With r2SCAN, we obtain for monoclinic Pd4Pt3Zn (space group C2/m) an atomic volume of 14.9 Å3/atom.
With r2SCAN+U, we obtain for Ti3V10O16 (space group Pm-3n) an atomic volume of 10.2 Å3/atom.